| Formula | Symmetry | Functional | Volume of the conventional unit cell [Å³] | Number of atoms in the cell | Volume per atom [Å³] |
|---|---|---|---|---|---|
| ScSI | Pmmn | r²SCAN0 | 186.1 | 6 | 31.02 |